Computed values

Calculations on GeBPO5 (Pmmn) with r²SCAN+rVV10 yield a total spin moment of 0.00 μB/formula unit.
With r²SCAN+U, we obtain for monoclinic Ag₃Ni₃PtO₈ (C2/m) a total magnetic moment per formula unit of 3.0 μB.